We ran r2SCAN + spin-orbit coupling on conduction electrons in La2Te4O11 [C2/c, monoclinic] and found that its thermoelectric power (TEP) at 900 K with doping of 1e+18 per cubic centimetre is -759 μV/K, its thermoelectric power (TEP) at 900 K with doping of 1e+19 per cubic centimetre is -561 μV/K, its thermoelectric power (TEP) at 900 K with doping of 1e+20 per cubic centimetre is -363 μV/K and its thermoelectric power (TEP) at 900 K with doping of 1e+21 per cubic centimetre is -170 μV/K.

We ran HSE on F at the O position in Ti3W(PO4)6 [R3, rhombohedral] (Wyckoff position 9b at (0.02, 0.82, 0.05)) (remark: further charges may be stable) and found that its (1+/0) level relative to the valence band maximum is 3.04 eV and its (1+/0) level's depth below the conduction band minimum is 0.89 eV.

We ran PET-OMat-S (machine-learned potential) on CsCrVCl6 [P312, trigonal] and found that its mean atomic volume is 30.6 Å³/atom.

We ran TASK on InGa3Al2N6 [C222, orthorhombic] and found that its average electron effective mass is 0.23 m_0.

We ran HSE on Ir2Zn [Cm, monoclinic] and found that its calculated VBM–CBM gap is 0.00 eV.

We ran vdW-DF-cx on AgPt [P4/nmm, tetragonal] and found that its lowest zone-center optical phonon frequency (negative if imaginary) is 78.35 1/cm.

We ran rVV10 on ZrPt2S4Se2 [Cm, monoclinic] and found that its ΔEf is -0.78 eV/atom.

We ran GGA-PBEsol on Co5Pt4Ni [P3m1, trigonal] and found that its density ρ is 14.91 g cm⁻³, its average distance from each atom to its closest neighbor is 2.513 Å, its cell length a is 2.641 Å, its unit-cell edge length c is 20.90 Å and its mean bond length between the Pt site and its 12 nearest neighbours is 2.667 Å.

When Li2PdAl [F-43m] is calculated with r²SCAN, the bare conduction-electron plasma energy Ep is 7.63 eV, the first (lowest) plasmon energy is 7.42 eV, the −Re(ε)/Im(ε) at a wavelength of 633 nm is 3.4, the fraction of incident sunlight absorbed by an opaque specimen is 16 %, the visible light transmission (VLT) through a 10 nm film is 52 % and the mean imaginary part of the interband dielectric function from 800 to 2500 nm is 22.

When Cu2CdSnS4 (copper cadmium tin sulphide) [Pmn2_1, orthorhombic] (at 300 kelvin) is calculated with r²SCAN, the intragrain lattice thermal conductivity along a for a grain size of 100 nm is 3.0 W/mK, the b-axis lattice thermal conductivity of a single 100 nm grain is 2.1 W/mK and the κL ∥ c (within one 100 nm grain) is 2.6 W/mK.

When HfF4 (hafnium fluoride) [C2/c, monoclinic] is calculated with r²SCAN, the conduction-band effective mass along b is 1.1 m_0, the effective mass of electrons at an angle of 17° to the crystallographic c axis is 1.2 m_0 and the CB effective mass me* at 17° from the a* direction is 1.5 m_0.

We ran HSE on Au2Cu3InSn6 [R-3] and found that its calculated VBM–CBM gap is 0.00 eV.

We ran r²SCAN on Ba2Y3Si2O8F5 [Pba2] and found that its conduction-band Fröhlich electron–phonon coupling constant is 3.33, its Eb (electron polaron) is 175 meV, its electron-polaron mass m_pol is 1.2 m_0 and its average LO phonon energy is 50 meV.

We ran HISS on a neutral Sr vacancy (site 2 of 2) in Sr4AuN2I [R-3m] (32-atom cell) (remark: doubtful) and found that its calculated max. energy gap near EF is 0.547 eV.

When Mn at the Ga position in GaN (gallium mononitride) is calculated with r2SCAN with HSE06 band edges, the ZPL position for electron capture by a center of charge +1 is 1.84 eV, the relaxation energy E_rel (electron capture, initial charge +1) is 0.65 eV, the average vibrational quantum for electron capture by a centre of charge +1 is 77 meV and the photoluminescence peak energy for radiative recombination of a conduction-band electron with the defect in charge state +1 is 1.19 eV.

When Sn5PTe4 [Imm2, orthorhombic] is calculated with r2SCAN+rVV10, the (ρλ)_max (worst transport axis) is 30.8 ×10⁻¹⁶ Ω m².

We ran r²SCAN on the Al-C pair (Al_Hf–C_O) in HfZrO4 (hafnium zirconate) [Pc, monoclinic] (ordered arrangement of the alloy atoms) (remark: the host may rearrange around C_O(+4)) and found that its association energy (Al_Hf¹⁻ + C_O⁴⁺ -> (Al_Hf–C_O)³⁺, energy cost of separating the pair) is 2.82 eV.

We ran HSE06+BSE on C2H4N2O2 [P2_1/c, monoclinic] and found that its ground-state direct-exciton binding energy is 1.905 eV, its lowest bright exciton energy is 4.244 eV and its refractive index at λ = 589 nm from the Bethe–Salpeter equation is 1.812.

When TlAg2CuF6 [P-1, triclinic] is calculated with r2SCAN+U, the E_above_hull is 30 meV/atom, the density ρ is 6.84 g cm⁻³ and the heat of formation with spin-orbit effects included is -1.611 eV/atom.

We ran r²SCAN on La3CoGa10 [Immm] (spin-orbit: if heavy) and found that its ω_log (r2SCAN, with any SOC correction) is 13.4 meV and its λ⟨ω²⟩ (r2SCAN, with any SOC correction) is 88 meV².

When Mn7FeO10Cl3 [Fm-3m, cubic] is calculated with r2SCAN+U, the opposite-spin valence band edge below the VBM is 0.44 eV and the energy separation between the spin-up and spin-down conduction band minima is 1.39 eV.

We ran r²SCAN on Ti substituting for Ta (site 1 of 4) in Ta8Nb2C5 [P-1] (1 in 16) and found that its substitution energy E_sub is -0.22 eV.

We ran r²SCAN on Ba3Rh2ZrO9 [P63/mmc] and found that its rms displacement of O along c at 298 K is 0.085 Å and its rms displacement of O perpendicular to c at 298 K is 0.086 Å.

When Ba4Se3Te [I4/mmm] (+0.5% uniaxial strain along [110]) is calculated with mBEEF, the calculated VBM–CBM gap is 2.58 eV.